Simulation summary

Formula; Symmetry; Functional; Result
C2I; P2/c; r²SCAN+rVV10; cell volume (18 atoms) 348.5 Å³
Sr3AlO4F; I4/mcm; DFT (r2SCAN); volume of the unit cell (36 atoms) 508.7 Å³
TiHfS2Se2; P3m1; PBE+D3(BJ); "volume of the unit cell 127.1 Å³; number of formula units Z 1"
YTiIrZn; F-43m; LAK; "unit-cell volume 299.1 Å³; number of formula units Z 4"
NiCu3; Pm-3m; DFT (LDA); volume of the unit cell (Z = 1) 42.34 Å³
FeAlTiO5; C2/m; r²SCAN+U; "volume of the unit cell 346.2 Å³; number of formula units Z 4"
Mg3RhGa; Pmmn; DFT (r2SCAN); "unit-cell volume 183.0 Å³; number of formula units Z 2"
Na2Li2SeTe; P4mm; PET-OMat-S (machine-learned potential); "volume of the unit cell 137.1 Å³; number of formula units Z 1"
NaTiMoO4; P2/m; r²SCAN+U; "cell volume V (7 atoms) 90.51 Å³; volume per atom 12.93 Å³"
Y2Co2O7; Fd-3m; DFT (r2SCAN); "conventional cell volume 946.0 Å³; number of formula units Z 8"
PtAgCu; I4mm; DFT-PBEsol; "unit cell volume 85.74 Å³; number of formula units Z 2"
TiMoN2; P-6m2; DFT-PBE; cell volume (4 atoms) 39.78 Å³